First-principles data

According to r²SCAN+rVV10, AgGeInSe$_{4}$ [I$\bar{4}$] has a ρ$_{calc}$ of 5.31 g/cm³, a signed distance to the hull of all other phases (positive above) of 19 meV/atom and a cohesive energy of 3.37 eV per atom.

At the r2SCAN level, VW2GaB4 [Pmmm] shows a volume of 10 Å3/atom.

According to PBEsol, silver tungstate [Fd$\bar{3}$m] has a ρ$_{calc}$ of 7.73 g/cm³. Measurements on Ag2WO4 (high-temperature, Pnn2) find a density of 7.88 g/cm³.

According to PBEsol, AlInO$_{3}$ [R3m] (-1% biaxial strain in the (0001) plane) has a lowest zone-center optical phonon frequency (negative if imaginary) of 179.7 cm^-1, an average lattice thermal conductivity at room temperature of 29.41 W/m-K, a phonon thermal conductivity perpendicular to the c-axis at room temperature of 32.20 W/m-K, a c-axis lattice thermal conductivity at room temperature of 23.84 W/m-K and a directionally averaged lattice thermal conductivity at room temperature without isotope scattering of 29.47 W/m-K.

According to r²SCAN, of the electrons alone, at long wavelengths, rutile TiO2 [P42/mnm] has an index of refraction of 2.645 and a refractive index anisotropy (Δn) of 0.230. In experiments on it, the refractive index is 2.71 (rutile, average) and the size of the birefringence is 0.287 (rutile, at 589 nm).

At the r2SCAN level, Fe4B [P4/mbm] shows a total magnetic moment per atom of 1.9 μ_B/atom. Experiment gives Fe4B (amorphous) a saturation moment per atom of 1.59 μB (4.2 K, as-quenched ribbon).

According to r²SCAN+U, I$_{5}$MnW [Cmme] has a ρ$_{calc}$ of 4.67 g/cm³.

At the r2SCAN level, Li12Zn3Al3Sn2 [R3m] (no spin) shows a formation enthalpy of -0.3 eV per atom.